Simulation summary

Compound & Space group & Case & Theory & Result \\
\hline
LuCoF₆ (lutetium cobalt fluoride) & R3̄, #148 & - & PET-OMat-S (machine-learned potential) & lowest zone-centre optic mode frequency (negative when imaginary) 64.51 cm⁻¹ \\
3R-NbSe₂ & - & biaxially strained by +0.5% in the (0001) plane & r2SCAN+D3(BJ) & lowest zone-centre optic mode frequency (negative when imaginary) 133.3 cm⁻¹ \\
TiN (titanium nitride) & P6̄2m, #189 & cell parameters taken from TiO & GGA-PBEsol & lowest zone-centre optic mode frequency (negative when imaginary) 208.2 cm⁻¹ \\
CsBaHgSb & F-43m & - & PET-MAD-S 1.6+D3(BJ) (machine-learned potential) & lowest zone-centre optic mode frequency (negative when imaginary) 38.87 cm⁻¹ \\
intermetallic Zr₃Zn & Pmmm, #47 & - & PET-OMat-S (machine-learned potential) & lowest zone-centre optic mode frequency (negative when imaginary) 108.0 cm⁻¹ \\
Pt₂TaSSe₅ & P3m1, #156 & biaxially strained by -0.8% in the (0001) plane & r2SCAN+D3(BJ) & lowest zone-centre optic mode frequency (negative when imaginary) 19.34 cm⁻¹ \\
Sn₄CdTe₅ (tin cadmium telluride) & I4/m, #87 & - & r²SCAN & lowest zone-centre optic mode frequency (negative when imaginary) -28.01 cm⁻¹ \\
intermetallic HfPdCuIn & F4̄3m, #216 & biaxially strained by +1.5% in the (110) plane & r²SCAN & lowest zone-centre optic mode frequency (negative when imaginary) 96.84 cm⁻¹ \\
intermetallic CrIr₃ & Pm3̄m, #221 & under uniaxial strain of +3% in the [111] direction, other dimensions fixed & GGA-PBEsol & lowest zone-centre optic mode frequency (negative when imaginary) 107.4 cm⁻¹ \\
BaB₂HfO₆ & R3̄, #148 & uniaxially strained by +1% along [112̄0] & GGA-PBEsol & lowest zone-centre optic mode frequency (negative when imaginary) 72.54 cm⁻¹ \\
NbZrGe₂Sb₂ & P4mm, #99 & biaxially strained by -3% in the (001) plane & HSE & lowest zone-centre optic mode frequency (negative when imaginary) 112.8 cm⁻¹ \\
ordered Cs₀.₅K₀.₅NaTe & P4mm, #99 & biaxially strained by -1.2% in the (110) plane & PET-OMat-S (machine-learned potential) & lowest zone-centre optic mode frequency (negative when imaginary) 47.81 cm⁻¹ \\
Au₃VTe₄ (gold vanadium telluride) & P4̄3m, #215 & - & GGA-PBEsol & lowest zone-centre optic mode frequency (negative when imaginary) 35.13 cm⁻¹; optical birefringence (extraordinary minus ordinary) 0.000 \\
ordered Mg₀.₂Zn₀.₈Se₀.₂Te₀.₈ & Imm2, #44 & uniaxially strained by -2.4% along [001] & GGA-PBEsol & lowest zone-centre optic mode frequency (negative when imaginary) 35.66 cm⁻¹ \\
antifluorite Mg₂Si & - & biaxially strained by +1% in the (111) plane & PBEsol+D3(BJ) & lowest zone-centre optic mode frequency (negative when imaginary) 281.9 cm⁻¹ \\
CdO (cadmium oxide) & P6₃/m, #176 & - & GGA-PBEsol & lowest zone-centre optic mode frequency (negative when imaginary) 40.06 cm⁻¹; average κ_L at 300 K 4.432 W/m-K; κ_L perpendicular to c at 300 K 3.174 W/m-K; lattice thermal conductivity in the c direction at 300 K 6.947 W/m-K; average κ_L at 300 K (isotopically pure) 4.500 W/m-K \\